First-principles data

Calculations on RbLuCuSe3 (space group Cmcm, orthorhombic) with r2SCAN+rVV10 yield a C_abs/V of a small sphere in water (400–700 nm) of 4.7 μm²/μm³ and a C_abs/V of a small sphere in water (700–1350 nm) of 16 μm²/μm³. With DFT (r2SCAN), we obtain for Au2PbP2 (space group Cmcm) a C_abs/V of a small sphere in water (400–700 nm) of 19 μm²/μm³ and a C_abs/V of a small sphere in water (700–1350 nm) of 7.6 μm²/μm³. Calculations on Sc2RhAl3 (space group P6_3/mmc, hexagonal) with DFT (r2SCAN) yield a C_abs/V of a small sphere in water (400–700 nm) of 17 μm²/μm³ and a C_abs/V of a small sphere in water (700–1350 nm) of 4.7 μm²/μm³. With DFT (r2SCAN), we obtain for ordered HfGa1.5Al0.5 (space group Cmmm, orthorhombic) a C_abs/V of a small sphere in water (400–700 nm) of 11 μm²/μm³ and a C_abs/V of a small sphere in water (700–1350 nm) of 4.6 μm²/μm³. Calculations on Sr2Pd2As (space group C2/m, monoclinic) with r2SCAN+rVV10 yield a C_abs/V of a small sphere in water (400–700 nm) of 24 μm²/μm³ and a C_abs/V of a small sphere in water (700–1350 nm) of 7.8 μm²/μm³. Calculations on Y4NiPt3 (space group Pm, monoclinic) with DFT (r2SCAN) yield a C_abs/V of a small sphere in water (400–700 nm) of 18 μm²/μm³ and a C_abs/V of a small sphere in water (700–1350 nm) of 5.9 μm²/μm³. With DFT (r2SCAN), we obtain for ScZrS3 (space group P-6c2, hexagonal) a C_abs/V of a small sphere in water (400–700 nm) of 6.7 μm²/μm³ and a C_abs/V of a small sphere in water (700–1350 nm) of 11 μm²/μm³. With r2SCAN+rVV10, we obtain for BaCuSnP (space group P4/nmm, tetragonal) a C_abs/V of a small sphere in water (400–700 nm) of 23 μm²/μm³ and a C_abs/V of a small sphere in water (700–1350 nm) of 4.6 μm²/μm³. With DFT (r2SCAN), we obtain for Rh5PdAl4 (space group P4/mmm, tetragonal) a C_abs/V of a small sphere in water (400–700 nm) of 18 μm²/μm³ and a C_abs/V of a small sphere in water (700–1350 nm) of 5.2 μm²/μm³. Calculations on Ta3W2Ru (space group P4/mmm, tetragonal) with DFT (r2SCAN) yield a C_abs/V of a small sphere in water (400–700 nm) of 11 μm²/μm³ and a C_abs/V of a small sphere in water (700–1350 nm) of 4.1 μm²/μm³. Calculations on LaMg2Ni2 (space group I4/mmm, tetragonal) with DFT (r2SCAN) yield a C_abs/V of a small sphere in water (400–700 nm) of 16 μm²/μm³ and a C_abs/V of a small sphere in water (700–1350 nm) of 5.3 μm²/μm³. Calculations on YbSeO4 (space group Cmcm, orthorhombic) with DFT (r2SCAN) yield a C_abs/V of a small sphere in water (400–700 nm) of 1.5 μm²/μm³ and a C_abs/V of a small sphere in water (700–1350 nm) of 12 μm²/μm³. With DFT (r2SCAN), we obtain for Na2CuSe2 (space group Cmc2_1, orthorhombic) a C_abs/V of a small sphere in water (400–700 nm) of 9.4 μm²/μm³ and a C_abs/V of a small sphere in water (700–1350 nm) of 22 μm²/μm³. Calculations on Sc3Rh5B2 (space group P4/mbm) with DFT (r2SCAN) yield a C_abs/V of a small sphere in water (400–700 nm) of 15 μm²/μm³ and a C_abs/V of a small sphere in water (700–1350 nm) of 4.9 μm²/μm³. Calculations on Sc2NiPd (space group P4/mmm, tetragonal) with DFT (r2SCAN) yield a C_abs/V of a small sphere in water (400–700 nm) of 24 μm²/μm³ and a C_abs/V of a small sphere in water (700–1350 nm) of 9.2 μm²/μm³. Calculations on YbGa6 (space group P4/nbm, tetragonal) with DFT (r2SCAN) yield a C_abs/V of a small sphere in water (400–700 nm) of 9.0 μm²/μm³ and a C_abs/V of a small sphere in water (700–1350 nm) of 3.5 μm²/μm³. Calculations on CoPtSi4 (space group R-3m, rhombohedral) with DFT (r2SCAN) yield a C_abs/V of a small sphere in water (400–700 nm) of 14 μm²/μm³ and a C_abs/V of a small sphere in water (700–1350 nm) of 10 μm²/μm³. With DFT (r2SCAN), we obtain for ordered Hf0.5Zr0.5Pd2In (space group P-6m2, hexagonal) a C_abs/V of a small sphere in water (400–700 nm) of 11 μm²/μm³ and a C_abs/V of a small sphere in water (700–1350 nm) of 11 μm²/μm³. With DFT (r2SCAN), we obtain for Pd2CuAl (space group I4/mmm, tetragonal) a C_abs/V of a small sphere in water (400–700 nm) of 24 μm²/μm³ and a C_abs/V of a small sphere in water (700–1350 nm) of 5.3 μm²/μm³. Calculations on Ca2YMg6 (space group P6/mmm, hexagonal) with DFT (r2SCAN) yield a C_abs/V of a small sphere in water (400–700 nm) of 29 μm²/μm³ and a C_abs/V of a small sphere in water (700–1350 nm) of 5.0 μm²/μm³. With DFT (r2SCAN), we obtain for Ti4Pd3Zn2 (space group P-3m1, trigonal) a C_abs/V of a small sphere in water (400–700 nm) of 17 μm²/μm³ and a C_abs/V of a small sphere in water (700–1350 nm) of 4.7 μm²/μm³. With DFT (r2SCAN), we obtain for Ir3Te2Se4 (space group C2/m) a C_abs/V of a small sphere in water (400–700 nm) of 8.1 μm²/μm³ and a C_abs/V of a small sphere in water (700–1350 nm) of 3.4 μm²/μm³. Calculations on ZrCu3Si2 (space group C2/m) with DFT (r2SCAN) yield a C_abs/V of a small sphere in water (400–700 nm) of 13 μm²/μm³ and a C_abs/V of a small sphere in water (700–1350 nm) of 6.1 μm²/μm³. With DFT (r2SCAN), we obtain for Dy2RhSi3 (space group P6_3/mmc, hexagonal) a C_abs/V of a small sphere in water (400–700 nm) of 14 μm²/μm³ and a C_abs/V of a small sphere in water (700–1350 nm) of 5.5 μm²/μm³. With DFT (r2SCAN), we obtain for Nb3Mo3Al2 (space group R32, rhombohedral) a C_abs/V of a small sphere in water (400–700 nm) of 9.8 μm²/μm³ and a C_abs/V of a small sphere in water (700–1350 nm) of 4.1 μm²/μm³. Calculations on ScZr2Zn (space group Cm, monoclinic) with DFT (r2SCAN) yield a C_abs/V of a small sphere in water (400–700 nm) of 14 μm²/μm³ and a C_abs/V of a small sphere in water (700–1350 nm) of 4.4 μm²/μm³. Calculations on W3NiIr4 (space group I4/mmm, tetragonal) with DFT (r2SCAN) yield a C_abs/V of a small sphere in water (400–700 nm) of 8.1 μm²/μm³ and a C_abs/V of a small sphere in water (700–1350 nm) of 3.2 μm²/μm³. Calculations on Sc2MgNi2 (space group Immm, orthorhombic) with DFT (r2SCAN) yield a C_abs/V of a small sphere in water (400–700 nm) of 17 μm²/μm³ and a C_abs/V of a small sphere in water (700–1350 nm) of 6.4 μm²/μm³. Calculations on VW5Cr4 (space group P4/mmm, tetragonal) with DFT (r2SCAN) yield a C_abs/V of a small sphere in water (400–700 nm) of 8.8 μm²/μm³ and a C_abs/V of a small sphere in water (700–1350 nm) of 3.8 μm²/μm³. With DFT (r2SCAN), we obtain for MoRh2Al8 (space group Immm, orthorhombic) a C_abs/V of a small sphere in water (400–700 nm) of 8.7 μm²/μm³ and a C_abs/V of a small sphere in water (700–1350 nm) of 4.7 μm²/μm³. Calculations on KAuSn3 (space group I4mm, tetragonal) with DFT (r2SCAN) yield a C_abs/V of a small sphere in water (400–700 nm) of 16 μm²/μm³ and a C_abs/V of a small sphere in water (700–1350 nm) of 5.9 μm²/μm³. Calculations on Ni2PdCu9 (space group P4/mmm, tetragonal) with DFT (r2SCAN) yield a C_abs/V of a small sphere in water (400–700 nm) of 19 μm²/μm³ and a C_abs/V of a small sphere in water (700–1350 nm) of 4.4 μm²/μm³.